DFT results

According to r2SCAN+U, Np$_{3}$FrO$_{9}$ in P-1, No. 2 has a magnetic moment of 0.00 μB per formula unit.

At the r2SCAN+rVV10 level, RuBiLaO$_{5}$ in P2$_{1}$/c, No. 14 (remark: the magnetic order is undecided) shows a net moment of 2.0 μB per formula unit.

According to PBEsol+SOC, In$_{2}$CeLa$_{2}$ in Immm, No. 71 (remark: another spin order may be lower) has a magnetic moment of 0.69 μB/formula unit.

According to r2SCAN+rVV10, Sn$_{2}$NaRbO$_{3}$ in R32, No. 155 has a total spin moment per formula unit of 0.00 μB.

According to OFR2, Pt$_{2}$MnMg in Pmmm, No. 47 has a total magnetic moment per formula unit of 0.00 μB.

According to HSE, Cd$_{2}$BaP$_{2}$ in P-3m1, No. 164 has a total spin moment of 0.00 μB/formula unit.

At the r2SCAN+U level, Ti$_{5}$Cu$_{5}$Ba$_{2}$K$_{2}$F$_{36}$ in P-1, No. 2 shows a net magnetic moment of 1.0 μB per formula unit.

According to OFR2, WMn2Ga in Fm-3m has a net moment of 0.95 μB/formula unit.

According to r²SCAN, SiO$_{2}$ in P6$_{2}$22, No. 180 has a total magnetic moment of 0.00 μB per formula unit.

At the r²SCAN level, WTa$_{2}$Bi$_{2}$K$_{2}$O$_{12}$ in Aea2, No. 41 shows a net moment of 0.00 μB per formula unit.

According to r²SCAN, HgMg$_{3}$As$_{16}$ in C2, No. 5 has a magnetic moment of 0.00 μB/formula unit.

According to MS-PBEl, TiGdO$_{3}$ in P6$_{3}$/mmc, No. 194 (remark: another spin order may be lower) has a net magnetic moment per formula unit of 6.80 μB.